DFT results

PBEsol predicts that MgVRh2 (P4/mmm, #123) has a bulk modulus of 155 GPa.

r²SCAN+rVV10 predicts that amorphous ZnO-Ga2O3-WO3 (molar ratio 83:6.4:10.6) (remark: a learned potential made the glass) has a material density of 5.860 g/cm^3, an elastic modulus (E) of 84.6 GPa, an average coordination number of the cations of 4.41, a mean bond length of 1.963 Å and a formation energy relative to the pure elements of -1.74 eV atom⁻¹.

r²SCAN+U gives NiMnCr2O6 (R3, #146) a Ni local moment of -1.64 μ_B and a Mn local moment of 2.74 μ_B.

HSE06 gives Cs2RbSbF6 (Fm-3m, #225) a computed smallest direct gap of 5.302 eV and a median photon energy of the optical transitions of 13.73 eV.

r2SCAN predicts that LaMgSn2 (I-42m, #121) has a shear elastic modulus of 37.4 GPa, an elastic modulus (E) of 92.1 GPa, a Poisson's ratio (μ) of 0.23, a D_calc of 6.05 g/cm^3, a modulus of hydrostatic compression of 57.4 GPa and a universal anisotropic index of 0.11.

r2SCAN gives double perovskite Ba2HoRuO6 an average vibrational frequency of the barium atoms of 97 cm^-1, an average vibrational frequency of the holmium atoms of 151 cm^-1, an average vibrational frequency of the ruthenium atoms of 272 cm^-1 and an average vibrational frequency of the oxygen atoms of 381 cm^-1.

r2SCAN predicts that ordered TiMnFeGe0.5Si0.5 (P-4m2, #115) has a shear elastic modulus of 44.7 GPa, an elastic modulus (E) of 120 GPa, a Poisson's ratio (μ) of 0.34, a D_calc of 6.54 g/cm^3, a modulus of hydrostatic compression of 127 GPa and a universal anisotropic index of 7.9.

r²SCAN with HSE06 band edges gives Al replacing Zr in K2ZrGe2O7 (C2/c, #15) (at the defect's most favorable μ limit) a formation energy at the VBM for charge state +1 of 1.63 eV, a formation energy at the VBM for charge state 0 of 1.84 eV and a formation energy at the VBM for charge state -1 of 3.94 eV.

HSE06 predicts that K2SeO3 (P-3m1) has a computed band gap of 5.75 eV.

r2SCAN predicts that Sc2Cu2Al (P4/mbm) has an occupation n_3d per Sc atom of 1.9, an occupied Sc 3d band centre relative to EF of -1.91 eV, an occupation n_3d per Cu atom of 9.7, an occupied Cu 3d band centre relative to EF of -3.57 eV, an occupation n_3p per Al atom of 2.7 and an occupied Al 3p band centre relative to EF of -2.35 eV.

r²SCAN+U+rVV10 gives Mn5CrO12 (C2/m, #12) a mean Cr spin magnetic moment including the spin polarization it induces of 2 μ_B.

PBEsol predicts that Ga4NAs2P (R3m, #160) has a minimum optical phonon frequency ω_min at the Γ point (imaginary modes negative) of 50.14 cm^-1.